Simulation summary

## BaSrMgP2 (Cmc21)
HSE06 + spin-orbit coupling results
intrinsic carrier concentration at 900 K: 2.7e+15 cm⁻³

## NiSiTe (Pca21)
r2SCAN + spin-orbit coupling results
remark: The undoped crystal's own electrons and holes change the coefficient by 10 μV/K or more up to 10²¹ per cm³ at 300 K, up to 10²¹ at 600 K and up to 10²¹ at 900 K, and the second set's often at heavier doping and lower temperature too. Those values hang on the overlap, and on giving electrons and holes the same relaxation time. r2SCAN can close a real gap. HSE06 gives these bands no gap
intrinsic carrier concentration at 300 K: 3e+20 cm⁻³
intrinsic carrier concentration at 600 K: 3.7e+20 cm⁻³
intrinsic carrier concentration at 900 K: 4.8e+20 cm⁻³

## PtCaGe2 (No. 71)
HSE06 + spin-orbit coupling results
intrinsic carrier concentration at 300 K: 3.9e+21 cm⁻³
intrinsic carrier concentration at 600 K: 3.9e+21 cm⁻³
intrinsic carrier concentration at 900 K: 3.9e+21 cm⁻³

## Cs2Te5 (No. 63)
r2SCAN + spin-orbit coupling results
remark: The undoped crystal's own electrons and holes change the coefficient by 10 μV/K or more up to 10¹⁸ per cm³ at 600 K and up to 10¹⁹ at 900 K, and the second set's often at heavier doping and lower temperature too. Those values, of which some even have their sign reversed, hang on the gap, and on giving electrons and holes the same relaxation time. r2SCAN usually makes a gap too narrow. HSE06 gives these bands a gap of 0.83 eV
intrinsic carrier concentration at 300 K: 1e+15 cm⁻³
intrinsic carrier concentration at 600 K: 3.7e+17 cm⁻³
intrinsic carrier concentration at 900 K: 4.2e+18 cm⁻³

## ScAgSeS (No. 160)
HSE06 + spin-orbit coupling results
intrinsic carrier concentration at 900 K: 1.4e+15 cm⁻³

## InBa2AsS5 (No. 36)
r2SCAN + spin-orbit coupling results
intrinsic carrier concentration at 900 K: 1.9e+16 cm⁻³

## CuPSe (Pnma)
r2SCAN + spin-orbit coupling results
remark: The undoped crystal's own electrons and holes change the coefficient by 10 μV/K or more up to 10²¹ per cm³ at 300 K, up to 10²¹ at 600 K and up to 10²¹ at 900 K, and the second set's often at heavier doping and lower temperature too. Those values, of which some even have their sign reversed, hang on the overlap, and on giving electrons and holes the same relaxation time. r2SCAN can close a real gap
intrinsic carrier concentration at 300 K: 2.8e+20 cm⁻³
intrinsic carrier concentration at 600 K: 4.1e+20 cm⁻³
intrinsic carrier concentration at 900 K: 5.6e+20 cm⁻³

## LiMoS2 (P-1)
HSE06 + spin-orbit coupling results
intrinsic carrier concentration at 900 K: 4e+16 cm⁻³

## rocksaline MoMgN2
HSE06 + spin-orbit coupling results
intrinsic carrier concentration at 900 K: 4.9e+16 cm⁻³

## InAgSe2 (No. 160)
HSE06 + spin-orbit coupling results
intrinsic carrier concentration at 300 K: 3.7e+19 cm⁻³
intrinsic carrier concentration at 600 K: 9.1e+19 cm⁻³
intrinsic carrier concentration at 900 K: 1.4e+20 cm⁻³

## Ga2SrP2 (No. 166)
HSE06 + spin-orbit coupling results
intrinsic carrier concentration at 300 K: 1.8e+14 cm⁻³
intrinsic carrier concentration at 600 K: 1.2e+17 cm⁻³
intrinsic carrier concentration at 900 K: 1.4e+18 cm⁻³

## tetragonal InAgS2
r2SCAN + spin-orbit coupling results
remark: The undoped crystal's own electrons and holes change the coefficient by 10 μV/K or more up to 10¹⁸ per cm³ at 900 K, and the second set's often at heavier doping and lower temperature too. Those values hang on the gap, and on giving electrons and holes the same relaxation time. r2SCAN usually makes a gap too narrow. HSE06 gives these bands a gap of 1.48 eV
intrinsic carrier concentration at 600 K: 8.3e+15 cm⁻³
intrinsic carrier concentration at 900 K: 2.6e+17 cm⁻³